Simulation summary

Crystal, Symmetry, Method, Result
InSbS3, Pnma, r2SCAN+rVV10, mean atoms-in-molecules (AIM) charge on In 1.43 e; mean atoms-in-molecules (AIM) charge on Sb 1.28 e; mean atoms-in-molecules (AIM) charge on S -0.90 e
Ba3Ca4O7, #71, HSE06, calculated electronic band gap 3.78 eV
Br6SnV2, #12, r2SCAN+U+rVV10 shifted to the HSE06 gap, refractive index at 38° from [001] at a wavelength of 589 nm 2.12; refractive index for 589 nm light polarised parallel to the b-axis 2.20; refractive index for 589 nm light polarised at an angle of 51° to the a-axis 2.25
SrIrTeO6, P312, r²SCAN, energy above the hull (EAH) 28 meV/atom; atomization energy per atom 4.73 eV per atom; mass density 6.51 g/cc; SOC-corrected formation energy -1.602 eV per atom